First-principles data

According to r2SCAN+rVV10, Ba2Ag2I (barium silver iodide) (R-3m) has a share of sunlight that a flat surface absorbs of 57 %, a plasmonic quality −ε1/ε2 at 1550 nm of 0.00, a reflectance at 1550 nm of 46 % and a contrast of the reflectance between polarisations at 1550 nm of 22 points.
At the r2SCAN+rVV10 level, ScRhSi (scandium rhodium silicide) (Pnma) shows a share of sunlight that a flat surface absorbs of 50 %, a plasmonic quality −ε1/ε2 at 633 nm of 0.00, a reflectance at 633 nm of 47 % and a contrast of the reflectance between polarisations at 633 nm of 3 points.
At the r2SCAN level, CaSn (P4/mmm) shows a share of sunlight that a flat surface absorbs of 37 %, a plasmonic quality −ε1/ε2 at 555 nm of 0.43, a reflectance at 555 nm of 57 %, a contrast of the reflectance between polarisations at 555 nm of 31 points and a ratio of the second-greatest to the greatest of the three principal plasma energies of 1.
According to r2SCAN, ZrNbP (zirconium niobium phosphide) (Pnma) has a share of sunlight that a flat surface absorbs of 44 %, a plasmonic quality −ε1/ε2 at 633 nm of 0.00, a reflectance at 633 nm of 55 %, a contrast of the reflectance between polarisations at 633 nm of 3 points and a ratio of the second-greatest to the greatest of the three principal plasma energies of 0.99.
At the r2SCAN level, YCo4B4 (yttrium cobalt boride) (P42/nmc) shows a share of sunlight that a flat surface absorbs of 43 %, a plasmonic quality −ε1/ε2 at 633 nm of 0.03, a reflectance at 633 nm of 59 %, a contrast of the reflectance between polarisations at 633 nm of 7 points and a ratio of the second-greatest to the greatest of the three principal plasma energies of 1.
At the r2SCAN level, intermetallic CaPt2Al2 (I4/mmm) shows a share of sunlight that a flat surface absorbs of 28 %, a plasmonic quality −ε1/ε2 at 633 nm of 1.19, a reflectance at 633 nm of 75 %, a transmittance of daylight through a film 10 nm thick of 36 %, a contrast of the reflectance between polarisations at 633 nm of 6 points and a mean ε2 of the transitions between bands from 800 to 2500 nm of 34.7.
At the r2SCAN level, CaIrSb (calcium iridium antimonide) (Pnma) shows a share of sunlight that a flat surface absorbs of 46 %, a plasmonic quality −ε1/ε2 at 555 nm of 0.13, a reflectance at 555 nm of 52 %, a transmittance of daylight through a film 10 nm thick of 44 % and a contrast of the reflectance between polarisations at 555 nm of 19 points.
According to r2SCAN, intermetallic Sc2NiPt (Fm-3m) has a share of sunlight that a flat surface absorbs of 39 %, a plasmonic quality −ε1/ε2 at 800 nm of 1.48, a reflectance at 800 nm of 74 % and a transmittance of daylight through a film 10 nm thick of 52 %.
According to r2SCAN, intermetallic SrZn2 (P6/mmm) has a share of sunlight that a flat surface absorbs of 27 %, a plasmonic quality −ε1/ε2 at 555 nm of 1.73, a reflectance at 555 nm of 65 %, a transmittance of daylight through a film 10 nm thick of 51 %, a contrast of the reflectance between polarisations at 555 nm of 54 points and a ratio of the second-greatest to the greatest of the three principal plasma energies of 1.
According to r2SCAN, intermetallic CaNiZn2 (Cmcm) has a share of sunlight that a flat surface absorbs of 33 %, a plasmonic quality −ε1/ε2 at 633 nm of 0.67, a reflectance at 633 nm of 63 %, a transmittance of daylight through a film 10 nm thick of 34 %, a contrast of the reflectance between polarisations at 633 nm of 25 points and a ratio of the second-greatest to the greatest of the three principal plasma energies of 0.87.
At the r2SCAN level, orthorhombic PdSn shows a share of sunlight that a flat surface absorbs of 38 %, a plasmonic quality −ε1/ε2 at 633 nm of 0.21, a reflectance at 633 nm of 62 % and a transmittance of daylight through a film 10 nm thick of 20 %.
According to r2SCAN, intermetallic Na6Li2Hg (I4/mmm) has a share of sunlight that a flat surface absorbs of 8 %, a plasmonic quality −ε1/ε2 at 555 nm of 5.78, a reflectance at 555 nm of 90 %, a transmittance of daylight through a film 10 nm thick of 70 %, a contrast of the reflectance between polarisations at 555 nm of 2 points and a ratio of the second-greatest to the greatest of the three principal plasma energies of 1.
At the r2SCAN level, Ca3Ni6RuB2 (calcium nickel ruthenium boride) (R-3m) shows a share of sunlight that a flat surface absorbs of 40 %, a plasmonic quality −ε1/ε2 at 633 nm of 0.43, a reflectance at 633 nm of 60 %, a transmittance of daylight through a film 10 nm thick of 31 % and a contrast of the reflectance between polarisations at 633 nm of 8 points.
At the r2SCAN level, intermetallic CaZnAl2 (Cmcm) shows a share of sunlight that a flat surface absorbs of 38 %, a plasmonic quality −ε1/ε2 at 532 nm of 0.14, a reflectance at 532 nm of 63 %, a transmittance of daylight through a film 10 nm thick of 13 % and a contrast of the reflectance between polarisations at 532 nm of 3 points.
At the r2SCAN+rVV10 level, MAX-phase Zr2InN shows a share of sunlight that a flat surface absorbs of 45 %, a plasmonic quality −ε1/ε2 at 633 nm of 0.00 and a reflectance at 633 nm of 52 %.
At the r2SCAN level, BaAl2Ge2 (barium aluminum germanide) (I4/mmm) shows a share of sunlight that a flat surface absorbs of 58 %, a plasmonic quality −ε1/ε2 at 532 nm of 0.00, a reflectance at 532 nm of 48 %, a transmittance of daylight through a film 10 nm thick of 26 % and a contrast of the reflectance between polarisations at 532 nm of 4 points.
According to r2SCAN, LuNb2AlC2 (lutetium niobium aluminum carbide) (P63/mmc) has a share of sunlight that a flat surface absorbs of 48 %, a plasmonic quality −ε1/ε2 at 633 nm of 0.00, a reflectance at 633 nm of 53 %, a contrast of the reflectance between polarisations at 633 nm of 3 points and a ratio of the second-greatest to the greatest of the three principal plasma energies of 1.
At the r2SCAN level, ZrNi2Si2 (I4/mmm) shows a share of sunlight that a flat surface absorbs of 46 %, a plasmonic quality −ε1/ε2 at 633 nm of 0.00, a reflectance at 633 nm of 45 %, a contrast of the reflectance between polarisations at 633 nm of 5 points and a ratio of the second-greatest to the greatest of the three principal plasma energies of 0.72.
According to r2SCAN, intermetallic Li2CuAl3 (P63/mmc) has a share of sunlight that a flat surface absorbs of 33 %, a plasmonic quality −ε1/ε2 at 300 nm of 0.93, a reflectance at 300 nm of 62 %, a transmittance of daylight through a film 10 nm thick of 21 %, a contrast of the reflectance between polarisations at 300 nm of 2 points and a ratio of the second-greatest to the greatest of the three principal plasma energies of 1.
At the r2SCAN+rVV10 level, alpha-PdBi2 (C2/m) shows a share of sunlight that a flat surface absorbs of 32 % and a plasmonic quality −ε1/ε2 at 800 nm of 0.19.
According to r2SCAN, intermetallic ZrMoTc2 (Fm-3m) has a share of sunlight that a flat surface absorbs of 35 %, a plasmonic quality −ε1/ε2 at 633 nm of 0.02, a reflectance at 633 nm of 67 %, a transmittance of daylight through a film 10 nm thick of 9 %, a contrast of the reflectance between polarisations at 633 nm of 0 points and a mean ε2 of the transitions between bands from 800 to 2500 nm of 50.5.
According to r2SCAN, Y5PdTe4 (yttrium palladium telluride) (I4/m) has a share of sunlight that a flat surface absorbs of 62 %, a plasmonic quality −ε1/ε2 at 633 nm of 0.00, a reflectance at 633 nm of 30 %, a transmittance of daylight through a film 10 nm thick of 53 %, a contrast of the reflectance between polarisations at 633 nm of 4 points and a ratio of the second-greatest to the greatest of the three principal plasma energies of 1.
At the r2SCAN level, intermetallic Mg3PdAl5 (P-62m) shows a share of sunlight that a flat surface absorbs of 28 %, a plasmonic quality −ε1/ε2 at 532 nm of 0.65, a reflectance at 532 nm of 74 % and a transmittance of daylight through a film 10 nm thick of 9 %.
At the r2SCAN+rVV10 level, InTe (indium telluride) (Pm-3m) shows a share of sunlight that a flat surface absorbs of 42 %, a plasmonic quality −ε1/ε2 at 633 nm of 0.06, a reflectance at 633 nm of 46 %, a transmittance of daylight through a film 10 nm thick of 45 % and a contrast of the reflectance between polarisations at 633 nm of 0 points.
According to r2SCAN+rVV10, Ca4In2N (calcium indium nitride) (Cmmm) has a share of sunlight that a flat surface absorbs of 56 %, a plasmonic quality −ε1/ε2 at 633 nm of 0.00, a reflectance at 633 nm of 47 %, a transmittance of daylight through a film 10 nm thick of 27 %, a contrast of the reflectance between polarisations at 633 nm of 28 points and a ratio of the second-greatest to the greatest of the three principal plasma energies of 0.59.
According to r2SCAN, Pt3Ga5Si (platinum gallium silicide) (P3m1) has a share of sunlight that a flat surface absorbs of 25 %, a plasmonic quality −ε1/ε2 at 532 nm of 0.92, a reflectance at 532 nm of 59 %, a transmittance of daylight through a film 10 nm thick of 51 % and a contrast of the reflectance between polarisations at 532 nm of 5 points.
According to r2SCAN, NiGaSi (nickel gallium silicide) (F-43m) has a share of sunlight that a flat surface absorbs of 35 %, a plasmonic quality −ε1/ε2 at 532 nm of 0.00, a reflectance at 532 nm of 35 %, a transmittance of daylight through a film 10 nm thick of 45 % and a contrast of the reflectance between polarisations at 532 nm of 0 points.
At the r2SCAN level, SrCaPt (Pnma) shows a share of sunlight that a flat surface absorbs of 43 %, a plasmonic quality −ε1/ε2 at 633 nm of 0.74, a reflectance at 633 nm of 65 % and a transmittance of daylight through a film 10 nm thick of 45 %.
At the r2SCAN+rVV10 level, KLi4Sb4 (potassium lithium antimonide) (Immm) shows a share of sunlight that a flat surface absorbs of 42 %, a plasmonic quality −ε1/ε2 at 555 nm of 3.14, a reflectance at 555 nm of 42 % and a contrast of the reflectance between polarisations at 555 nm of 82 points.
At the r2SCAN level, intermetallic ZnAl3 (Pm-3m) shows a share of sunlight that a flat surface absorbs of 11 %, a plasmonic quality −ε1/ε2 at 300 nm of 4.72, a reflectance at 300 nm of 90 % and a transmittance of daylight through a film 10 nm thick of 7 %.
At the r2SCAN level, intermetallic Li13Sn5 (P-3m1) shows a share of sunlight that a flat surface absorbs of 52 %, a plasmonic quality −ε1/ε2 at 800 nm of 0.00, a reflectance at 800 nm of 47 %, a transmittance of daylight through a film 10 nm thick of 44 %, a contrast of the reflectance between polarisations at 800 nm of 13 points and a ratio of the second-greatest to the greatest of the three principal plasma energies of 1.
At the r2SCAN level, intermetallic NiGaAl (F-43m) shows a share of sunlight that a flat surface absorbs of 26 %, a plasmonic quality −ε1/ε2 at 633 nm of 1.15, a reflectance at 633 nm of 67 %, a transmittance of daylight through a film 10 nm thick of 47 %, a contrast of the reflectance between polarisations at 633 nm of 0 points and a mean ε2 of the transitions between bands from 800 to 2500 nm of 15.6.